crystal, space group, case, functional, result
As2 Au1 Y1, P4/nmm, -, DFT-PBEsol, DOS within ~0.2 eV of EF 0.324 states/eV per atom
Au5 Pd1, R32, -, r2SCAN+D3(BJ)-ATM+SOC, DOS within ~0.2 eV of EF 0.304 states/eV per atom
ZrTaCN, P4/mmm, -, DFT-PBEsol, DOS within ~0.2 eV of EF 0.316 states/eV per atom; mean Fermi speed 8.907 10⁵ m/s; Voigt–Reuss–Hill shear modulus 193.7 GPa; Hill Young's modulus EH 477.3 GPa; elastic stiffness constant C11 504.7 GPa; elastic stiffness constant C12 250.4 GPa
C2 Ta1, P6/mmm, on the lattice of TaB2, DFT-PBEsol, DOS within ~0.2 eV of EF 0.480 states/eV per atom; mean Fermi speed 7.951 10⁵ m/s